First-principles data

C2LaNi in Amm2 by rev-vdW-DF2 => conventional cell volume 110.3 Å³, number of formula units Z 2
CmTi2O6 in C2/m by r²SCAN+U => conventional cell volume 224.5 Å³, number of atoms in the cell 18
B3InN4 in C2/m by rev-vdW-DF2 => conventional cell volume (32 atoms) 339.8 Å³
LaLiO2 in P63/mmc by r²SCAN => conventional cell volume 142.9 Å³, number of atoms in the cell 8